DFT results

Formula  Symmetry  Functional  net magnetic moment μ [Bohr magnetons per atom]
rhombohedral NaLa$_{4}$Pd$_{15}$ intermetallic  R$\bar{3}$m  r2SCAN  0.00
B2 HfRu  Pm$\bar{3}$m  LAK  0.00